formula & space group & method & result \\
\hline
Fr2PSe5 & P-1 & r2SCAN+rVV10 & distance to the convex hull 1 meV atom⁻¹; calculated density 5.06 g/cm^3; SOC-corrected formation energy -0.751 eV atom⁻¹ \\
Mg2VO3(PO4) & Cm & r²SCAN & distance to the convex hull 8 meV atom⁻¹; energy of cohesion 5.62 eV atom⁻¹; calculated density 3.24 g/cm^3 \\
C4H11BBrF4N & P2_1/m & r2SCAN+rVV10 & distance to the convex hull 107 meV atom⁻¹; energy of cohesion 4.18 eV atom⁻¹; calculated density 2.02 g/cm^3 \\
cupric molybdate-III & - & r²SCAN & distance to the convex hull 0.0 meV atom⁻¹; energy of cohesion 5.13 eV atom⁻¹; calculated density 5.56 g/cm^3 \\